DFT results

At the PET-MAD-S 1.6 (machine-learned potential) level, Y3Zn (Cmmm) shows a unit-cell volume (8 atoms) of 224.7 Å³. According to r²SCAN, MgAg2SnSe4 (P-42m) has a unit-cell volume of 219.1 Å³ and a number of atoms in the cell of 8.